DFT results

1. BaHfN2 (I-42d): PBEsol lowest optical-branch frequency at the BZ center (negative for an imaginary mode) 91.29 cm-1, average electronic part of the relative permittivity 6.571, zero-frequency electronic refractive index (directional average) 2.563, birefringence n_∥ − n_⊥ relative to the optic axis -0.122
2. Ba3Ni(CN)3 (P63/m): r²SCAN modulus of rigidity 21.3 GPa, modulus of elasticity in tension 55.9 GPa, Poisson's ratio (μ) 0.32, density ρ 4.29 g/cm^3, bulk modulus under hydrostatic loading 50.3 GPa, universal anisotropy factor A_U 1.3
3. Li2V6O13 (C2/m): r²SCAN magnetic transition temperature (MFA) 416 K, Weiss temperature θ_W 384 K, spin wave (SW) bandwidth W_SW 328 meV
4. PbBiO2F (P21/m), -0.75% uniaxial deformation along [001]: PBEsol lowest optical-branch frequency at the BZ center (negative for an imaginary mode) 57.83 cm-1, average electronic part of the relative permittivity 5.089, zero-frequency electronic refractive index (directional average) 2.256
5. Ta4CoSi (P4/nbm): r²SCAN bulk modulus K 222 GPa
6. Ga5Al3P6As2 (Cm): r²SCAN harmonic mean of the directional hole effective masses 0.259 mₑ
7. Nb6Mo5Al (Immm): r²SCAN resistivity–mean free path product along the worst axis 14.2 ×10⁻¹⁶ Ω m²
8. Au2CuAl (C2/m): r²SCAN orbital-resolved DOS at E_F for Au 5d (eV⁻¹ per Au atom) 0.078, orbital-resolved DOS at E_F for Cu 3d (eV⁻¹ per Cu atom) 0.093, orbital-resolved DOS at E_F for Al 3p (eV⁻¹ per Al atom) 0.33
9. α-FeSO4 (Cmcm): r2SCAN+U mean on-site force constant Φ_ii of Fe 152 N/m, mean on-site force constant Φ_ii of S 1230 N/m, mean on-site force constant Φ_ii of O 367 N/m
10. monoclinic hafnium oxide, sulfur–fluorine defect pair (SO–FO): HSE06 (remark: F_O–S_O(+7) is lower with its parts further apart; F_O–S_O(+7) may not be converged; S_O(+8) may not be converged; a level of F_O–S_O may be missing) complex binding energy (Fermi level at the host's own trapped hole's level, isolated defects minus complex) -1.71 eV
11. In3AlGaSbAs4 (Cm): r²SCAN volume 27.2 Å^3/atom
12. SrIrGa2 (R-3m): r²SCAN reflectance at 450 nm 53 %, reflectance at 550 nm 54 %, reflectance at 633 nm 57 %, reflectance at 650 nm 57 %
13. Zn3Sr–amorphous HfO2 interface: r2SCAN with HSE06 band edges (remark: a learned potential made the glass; doubtful) Schottky barrier height for holes 4.625 eV
14. Fr2MoCl6 (Fm-3m): HSE06 highest Mo on-site moment magnitude within atom-centered spheres 1.40 μB
15. a-Ge37Sb24S39: r2SCAN with HSE06's shift (remark: a learned potential made the glass) optical constant n at 1550 nm 4.237
16. Ca4O3F2 (C2/m), valence-band holes: r2SCAN + SOC Seebeck coefficient α for a doping density of 1e+18/cm³ at 900 K 813 uV/K, Seebeck coefficient α for a doping density of 1e+19/cm³ at 900 K 614 uV/K, Seebeck coefficient α for a doping density of 1e+20/cm³ at 900 K 417 uV/K, Seebeck coefficient α for a doping density of 1e+21/cm³ at 900 K 223 uV/K